{"formula": "La4PdGa3", "sg": "Pmm2, orthorhombic", "xc": "DFT-r2SCAN", "mean Bader charge (La) [e]": 1.24, "mean Bader charge (Pd) [e]": -1.44, "mean Bader charge (Ga) [e]": -1.18}
{"formula": "La5Ag2C2", "sg": "Pbam, orthorhombic", "xc": "DFT-r2SCAN", "mean Bader charge (La) [e]": 1.20, "mean Bader charge (Ag) [e]": -1.64, "mean Bader charge (C) [e]": -1.36}
{"formula": "BaAg6Sn2", "sg": "P4/mmm, tetragonal", "xc": "DFT-r2SCAN", "mean Bader charge (Ba) [e]": 1.29, "mean Bader charge (Ag) [e]": -0.14, "mean Bader charge (Sn) [e]": -0.24}
{"formula": "Sc3C2Sb", "sg": "P63/mmc, hexagonal", "xc": "DFT-r2SCAN", "mean Bader charge (Sc) [e]": 1.69, "mean Bader charge (C) [e]": -2.12, "mean Bader charge (Sb) [e]": -0.83}
{"formula": "Ag3AlSe3", "sg": "P21/c, monoclinic", "xc": "r2SCAN+rVV10", "mean Bader charge (Ag) [e]": 0.29, "mean Bader charge (Al) [e]": 2.21, "mean Bader charge (Se) [e]": -1.03}
{"formula": "GaVO4", "sg": "Pnc2", "xc": "DFT-r2SCAN", "mean Bader charge (Ga) [e]": 2.05, "mean Bader charge (V) [e]": 2.36, "mean Bader charge (O) [e]": -1.10}
{"formula": "CePd2As2", "sg": "I4/mmm", "xc": "DFT-r2SCAN", "mean Bader charge (Ce) [e]": 1.60, "mean Bader charge (Pd) [e]": -0.33, "mean Bader charge (As) [e]": -0.47}
{"formula": "La4ScMg3", "sg": "P4/mmm, tetragonal", "xc": "DFT-r2SCAN", "mean Bader charge (La) [e]": 0.56, "mean Bader charge (Sc) [e]": -0.53, "mean Bader charge (Mg) [e]": -0.58}
{"formula": "rock-salt CdTe", "sg": "Fm-3m, cubic", "xc": "r2SCAN+rVV10", "mean Bader charge (Cd) [e]": 0.68, "mean Bader charge (Te) [e]": -0.68}
{"formula": "C14H11Br2Cu2N5", "sg": "P-1, triclinic", "xc": "r2SCAN+rVV10", "mean Bader charge (Cu) [e]": 0.60, "mean Bader charge (C) [e]": 0.34, "mean Bader charge (N) [e]": -1.30, "mean Bader charge (H) [e]": 0.16, "mean Bader charge (Br) [e]": -0.58}
{"formula": "Ca2VPt7P3", "sg": "I-4m2, tetragonal", "xc": "DFT-r2SCAN", "mean Bader charge (Ca) [e]": 1.44, "mean Bader charge (V) [e]": 1.40, "mean Bader charge (Pt) [e]": -0.56, "mean Bader charge (P) [e]": -0.13}
{"formula": "CaAg6F8", "sg": "R-3, rhombohedral", "xc": "DFT-r2SCAN", "mean Bader charge (Ag) [e]": 0.72, "mean Bader charge (Ca) [e]": 1.70, "mean Bader charge (F) [e]": -0.75}
{"formula": "W3Fe3N", "sg": "Fd-3m", "xc": "DFT-r2SCAN", "mean Bader charge (W) [e]": 0.61, "mean Bader charge (Fe) [e]": -0.05, "mean Bader charge (N) [e]": -1.69}
{"formula": "Ti2IrPt", "sg": "P4/mmm, tetragonal", "xc": "DFT-r2SCAN", "mean Bader charge (Ti) [e]": 1.47, "mean Bader charge (Ir) [e]": -1.59, "mean Bader charge (Pt) [e]": -1.35}
{"formula": "HfTi2SnC", "sg": "P4/mmm, tetragonal", "xc": "DFT-r2SCAN", "mean Bader charge (Hf) [e]": 1.39, "mean Bader charge (Ti) [e]": 1.24, "mean Bader charge (Sn) [e]": -1.57, "mean Bader charge (C) [e]": -2.30}
{"formula": "EuHf(BO3)2", "sg": "R-3, rhombohedral", "xc": "DFT-r2SCAN", "mean Bader charge (Eu) [e]": 1.69, "mean Bader charge (Hf) [e]": 2.79, "mean Bader charge (B) [e]": 2.42, "mean Bader charge (O) [e]": -1.55}
{"formula": "Ba2MgAl7", "sg": "P-4m2, tetragonal", "xc": "DFT-r2SCAN", "mean Bader charge (Ba) [e]": 1.14, "mean Bader charge (Mg) [e]": 1.39, "mean Bader charge (Al) [e]": -0.52}
{"formula": "Ca7RhN6", "sg": "Ibam, orthorhombic", "xc": "DFT-r2SCAN", "mean Bader charge (Ca) [e]": 1.40, "mean Bader charge (Rh) [e]": 0.67, "mean Bader charge (N) [e]": -1.74}
{"formula": "La4Ni2Ag", "sg": "Cmcm, orthorhombic", "xc": "DFT-r2SCAN", "mean Bader charge (La) [e]": 1.07, "mean Bader charge (Ni) [e]": -1.45, "mean Bader charge (Ag) [e]": -1.37}
{"formula": "Y3In", "sg": "P63/mmc, hexagonal", "xc": "DFT-r2SCAN", "mean Bader charge (Y) [e]": 0.87, "mean Bader charge (In) [e]": -2.36}
{"formula": "CaMg4Ge2", "sg": "P42/mnm, tetragonal", "xc": "DFT-r2SCAN", "mean Bader charge (Ca) [e]": 1.40, "mean Bader charge (Ge) [e]": -3.02}
{"formula": "Gd3FeO6", "sg": "Cmc21, orthorhombic", "xc": "r2SCAN+U", "mean Bader charge (Gd) [e]": 2.15, "mean Bader charge (Fe) [e]": 1.73, "mean Bader charge (O) [e]": -1.36}
{"formula": "C12H7FeNO3S3", "sg": "P21", "xc": "r2SCAN+rVV10", "mean Bader charge (N) [e]": -1.24, "mean Bader charge (H) [e]": 0.07, "mean Bader charge (Fe) [e]": 0.91, "mean Bader charge (C) [e]": 0.24, "mean Bader charge (O) [e]": -1.20, "mean Bader charge (S) [e]": 0.17}
{"formula": "YAlO3", "sg": "Cmcm, orthorhombic", "xc": "DFT-r2SCAN", "mean Bader charge (Y) [e]": 2.30, "mean Bader charge (Al) [e]": 2.55, "mean Bader charge (O) [e]": -1.62}